DFT results

* CdGaCrO4 (Imma): r²SCAN+U shifted to the HSE06 gap refractive index na at 589 nm 2.04, nb(589 nm) 2.09, refractive index along the c axis at 589 nm 2.06
* Sc2CHF (P3m1): r²SCAN shifted to the HSE06 gap real part of the refractive index at 589 nm with the electric field perpendicular to c 3.60, refractive index along the c axis at 589 nm 2.88
* SrGeSe₂ (#31): r²SCAN+rVV10 shifted to the HSE06 gap refractive index na at 589 nm 3.81, nb(589 nm) 3.33, refractive index along the c axis at 589 nm 3.05
* CdPuO₂(TeO₃)₂ (#12): r²SCAN+rVV10 shifted to the HSE06 gap refractive index at 589 nm in a direction 52° from the a axis 1.99, nb(589 nm) 2.13, refractive index (589 nm, 31° from c) 2.23
* Sr2NbWN5 (Cmc21): r²SCAN shifted to the HSE06 gap refractive index na at 589 nm 2.85, nb(589 nm) 2.72, refractive index along the c axis at 589 nm 2.46
* C7H7NO4S (P21/c): r²SCAN+rVV10 shifted to the HSE06 gap nb(589 nm) 1.67, refractive index (589 nm, 40° from c) 1.90, refractive index at 589 nm in a direction 39° from the a axis 1.95
* C₅H₃Ag₂N₃O₅ (#14): r²SCAN+rVV10 shifted to the HSE06 gap refractive index at 589 nm in a direction 45° from the a axis 1.81, nb(589 nm) 1.94, refractive index (589 nm, 41° from c) 2.10
* Y₂SCl₄ (#15): r²SCAN shifted to the HSE06 gap nb(589 nm) 2.07, refractive index at 589 nm in a direction 4° from the a axis 2.10, refractive index at 589 nm approximately along c* 2.15
* Tl₂MnSnF₆ (#148): r²SCAN+U shifted to the HSE06 gap real part of the refractive index at 589 nm with the electric field perpendicular to c 1.93, refractive index along the c axis at 589 nm 1.98
* C₁₁H₁₁ClN₂O₄ (#4): r²SCAN+rVV10 shifted to the HSE06 gap refractive index at 589 nm in a direction 22° from the a axis 1.66, nb(589 nm) 1.71, refractive index (589 nm, 18° from c) 1.87
* RbTiP2O7 (P21/c): r²SCAN+U shifted to the HSE06 gap refractive index at 589 nm in a direction 11° from the a axis 1.63, nb(589 nm) 1.65, refractive index (589 nm, 26° from c) 1.68
* C₁₂H₃₆Br₂P₄Tc (#121): r²SCAN+rVV10 shifted to the HSE06 gap real part of the refractive index at 589 nm with the electric field perpendicular to c 1.80, refractive index along the c axis at 589 nm 1.81